Simulation summary

With r2SCAN, we obtain for TiRhH (space group P4/mmm) a largest local moment of 0.41 μB, a magnetization of 0.00 T, a magnitude of the spin polarization at the Fermi level of 0.0 % and a ferromagnetic stabilization energy relative to the lowest competing magnetic order of -11 meV per magnetic atom.

With TASK, we obtain for trigonal C2 Hf1 Si1 (space group P3m1, No. 156) (under biaxial strain of +1.6% in the (0001) plane, other dimensions fixed) a CBM effective mass of 0.33 m0.

Calculations on tetragonal Cu2 Ge1 Mg5 (space group I4/mcm, No. 140) with r2SCAN yield a magnetic moment per atom of 0.00 μ_B/atom.

Calculations on monoclinic Fe1 O3 Rb2 (space group P2_1/m, No. 11) with r²SCAN+U yield a D_calc of 4.48 g/cm3 and a formation energy with respect to competing phases of 55 meV per atom.